Simulation summary

## CoCu2Sn (P-6m2)
PBEsol results
remark: not the ground state
conventional cell volume (4 atoms): 61.80 Å³
volume per atom: 15.45 Å³

## YAlN2 (P3m1)
PBEsol results
conventional cell volume: 56.39 Å³
number of atoms in the cell: 4
volume per atom: 14.10 Å³

## vacancy-ordered double perovskite cesium hexachlorotungstate(IV)
r2SCAN results
conventional cell volume: 1090 Å³
number of formula units Z: 4

## S2Se2SnZr (C2/m)
rev-vdW-DF2 results
conventional cell volume: 294.1 Å³
number of atoms in the cell: 12

## Ga2Y (P6/mmm)
PBEsol results
conventional cell volume: 60.55 Å³
number of atoms in the cell: 3

## Fe3GaGeTe3 (R3m)
r2SCAN results
conventional cell volume (hexagonal axes, 48 atoms): 1108 Å³

## LuMg3N3O3Sc2 (C2/m)
PBEsol results
conventional cell volume (Z = 2): 261.4 Å³

## Fe2BrF5 (Amm2)
r2SCAN+U results
conventional cell volume: 264.0 Å³
number of atoms in the cell: 16

## Ge3Pt4ScSr2 (P-4m2)
r2SCAN results
conventional cell volume (Z = 1): 202.2 Å³
volume per atom: 20.22 Å³

## MnSc2S4 (Fd-3m)
r2SCAN results
conventional cell volume (56 atoms): 1193 Å³
volume per atom: 21.30 Å³

## CSiSn3 (Ima2)
PBEsol results
conventional cell volume (20 atoms): 403.5 Å³

## MgSiO3 (magnesium metasilicate) (C2/m)
r2SCAN results
conventional cell volume: 199.5 Å³
number of atoms in the cell: 20
volume per atom: 9.975 Å³

## Cu2Al2SeSTe2 (C2)
PET-MAD-S 1.6+D3(BJ) (machine-learned potential) results
conventional cell volume: 368.4 Å³
number of formula units Z: 2

## MgCoTe3 (C2/m)
r2SCAN+rVV10 results
conventional cell volume (Z = 4): 498.0 Å³

## Bi2SeTe (P3m1)
GFN1-xTB (tight binding) results
conventional cell volume: 345.1 Å³
number of formula units Z: 3

## Ca2CdO3 (Immm)
OFR2 results
conventional cell volume: 160.4 Å³
number of atoms in the cell: 12
volume per atom: 13.36 Å³